According to optPBE-vdW, tetragonal Fr₅CuO₂Po (space group P4/mmm, #123) has a unit cell volume (Z = 1) of 375.1 Å³. According to GGA-PBE, tetragonal SmNi₂As₂ (space group P4/nmm, #129) has a unit cell volume (Z = 2) of 165.1 Å³. According to GGA-PBEsol, cubic CuInC₄N₄ (space group P-43m, #215) has a unit cell volume (Z = 1) of 217.6 Å³. At the r²SCAN level, CsCl-type MgTl shows a unit cell volume of 47.88 Å³, a number of formula units Z of 1 and a volume per atom of 23.94 Å³. At the PET-OMat-S (machine-learned potential) level, monoclinic K₃Na₃Li₆As₄ (space group Cm, #8) shows a unit cell volume (32 atoms) of 879.8 Å³. At the r2SCAN+rVV10 level, monoclinic Fr₂KCu₂Cl₆ (space group C2/m, #12) shows a unit cell volume of 696.1 Å³ and a number of formula units Z of 2. At the HSE level, cubic NaBaCoH₆ (space group F-43m, #216) shows a unit cell volume (36 atoms) of 432.2 Å³. According to HSE, Sn3Ge3N8 (space group Imm2) has a unit cell volume (28 atoms) of 320.4 Å³. According to r2SCAN+U, orthorhombic CuCdO₂ (space group Pmma, #51) has a unit cell volume (Z = 2) of 93.60 Å³. According to HSE, orthorhombic Sr₂Ca₂Bi₂S (space group Fmmm, #69) has a unit cell volume of 954.0 Å³ and a number of formula units Z of 4. According to r²SCAN, orthorhombic CaYNi (space group Cmcm, #63) has a unit cell volume (12 atoms) of 326.6 Å³ and a volume per atom of 27.22 Å³. According to r²SCAN, tetragonal MgCoNi₂B (space group P4/mmm, #123) has a unit cell volume (5 atoms) of 55.15 Å³ and a volume per atom of 11.03 Å³.